Within r²SCAN, CuPd₈Sr₃ (R3m) is found to have a real part of the dielectric function at 633 nm of -4.2 and an absorptive part ε2 of the complex permittivity for 633 nm light of 16. Within r²SCAN, CoMn₃V₄ (Pmmm) is found to have a magnetization of 0.18 T and a DOS spin polarization at EF of 22 %.